Computed values

GGA-PBE run on BTO (BaTiO3) in Amm2, orthorhombic finished: volume of the conventional unit cell = 134.0 Å³, number of formula units Z = 2
HSE run on magnesium bromide (MgBr2) in P-3m1, trigonal finished: volume of the conventional unit cell = 92.64 Å³, number of formula units Z = 1
GFN1-xTB (tight binding) run on Al4PAs2Sb in R3m, rhombohedral finished: volume of the conventional unit cell (hexagonal axes) = 535.9 Å³, number of formula units Z = 3
PET-OMat-S (machine-learned potential) run on Sn6Si3C in I-4m2, tetragonal finished: volume of the conventional unit cell = 536.1 Å³, number of formula units Z = 2
r²SCAN run on ZnLaAsO in R-3m, rhombohedral finished: volume of the conventional unit cell (hexagonal axes, 24 atoms) = 467.8 Å³
GGA-PBEsol run on beta-quartz-type beryllium fluoride finished: volume of the conventional unit cell = 110.6 Å³, number of atoms in the cell = 9
MACE-MPA-0 (machine-learned potential) run on YbAgGe in P-62m finished: volume of the conventional unit cell = 193.0 Å³, number of atoms in the cell = 9
r2SCAN+rVV10 run on Mo3NbSSe7 in P3m1, trigonal finished: volume of the conventional unit cell (Z = 1) = 248.1 Å³
r²SCAN run on palmierite-type Ba3Nb2O8 in R-3m finished: volume of the conventional unit cell (hexagonal axes) = 679.8 Å³, number of formula units Z = 3
r²SCAN run on AlPtSc in Pnma, orthorhombic finished: volume of the conventional unit cell (12 atoms) = 209.6 Å³
r2SCAN+rVV10 run on MoZr2O7 in P21/c, monoclinic finished: volume of the conventional unit cell (Z = 8) = 968.0 Å³
HSE run on BeBaPH in P3m1, trigonal finished: volume of the conventional unit cell = 68.70 Å³, number of atoms in the cell = 4
GGA-PBE run on IrPdF8 in P4212, tetragonal finished: volume of the conventional unit cell = 422.0 Å³, number of atoms in the cell = 20
GGA-PBEsol run on AuRb2Br in R-3m, rhombohedral finished: volume of the conventional unit cell (hexagonal axes) = 485.9 Å³, number of formula units Z = 3
GGA-PBEsol run on InAlCu2O4 in P2/m, monoclinic finished: volume of the conventional unit cell = 93.74 Å³, number of formula units Z = 1, volume per atom = 11.72 Å³
LDA run on SnPb2Mg2S5 in R3m, rhombohedral finished: volume of the conventional unit cell (hexagonal axes, 30 atoms) = 654.7 Å³, volume per atom = 21.82 Å³
r2SCAN+D3(BJ) run on silver metaborate (AgBO2) in C2/c, monoclinic finished: volume of the conventional unit cell = 192.1 Å³, number of formula units Z = 4
r²SCAN run on Ga2CuV in P4/mmm, tetragonal finished: volume of the conventional unit cell = 53.36 Å³, number of atoms in the cell = 4
rSCAN run on zinc-blende aluminum phosphide finished: volume of the conventional unit cell = 163.8 Å³, number of formula units Z = 4, volume per atom = 20.48 Å³
r²SCAN run on Co9Nb2Y in R-3m, rhombohedral finished: volume of the conventional unit cell (hexagonal axes, Z = 3) = 477.0 Å³, volume per atom = 13.25 Å³
PET-OMAD-S+D3(BJ) (machine-learned potential) run on C2HgN2Se2 in P21/c, monoclinic finished: volume of the conventional unit cell (14 atoms) = 271.0 Å³
r2SCAN+rVV10 run on Mo2SnO8 in P-31c, trigonal finished: volume of the conventional unit cell = 975.5 Å³, number of atoms in the cell = 66
LDA run on ZrGeTe4 in Cmc21 finished: volume of the conventional unit cell (Z = 4) = 665.0 Å³
r2SCAN+U run on FeTlF4 in C2/c, monoclinic finished: volume of the conventional unit cell (Z = 4) = 361.7 Å³
r²SCAN run on ordered Sr0.5Ca0.5Ag in Pmma, orthorhombic finished: volume of the conventional unit cell = 234.1 Å³, number of atoms in the cell = 8
r²SCAN run on Ru7Tb4Si6 in Im-3m, cubic finished: volume of the conventional unit cell (34 atoms) = 560.0 Å³, volume per atom = 16.47 Å³
r²SCAN run on AgNaF2 in P3m1, trigonal finished: volume of the conventional unit cell (Z = 3) = 158.7 Å³
GGA-PBEsol run on Ga2TiHfSb2 in Imma, orthorhombic finished: volume of the conventional unit cell = 473.4 Å³, number of formula units Z = 4
GGA-PBEsol run on PdRh in R-3m, rhombohedral finished: volume of the conventional unit cell (hexagonal axes, 12 atoms) = 168.7 Å³
r²SCAN run on ReB2-type ruthenium diboride finished: volume of the conventional unit cell = 53.22 Å³, number of formula units Z = 2
GGA-PBE run on HgK4P2 in R-3m, rhombohedral finished: volume of the conventional unit cell (hexagonal axes, Z = 3) = 768.6 Å³
r²SCAN run on rock-salt lanthanum antimonide in Fm-3m, cubic finished: volume of the conventional unit cell (Z = 4) = 282.7 Å³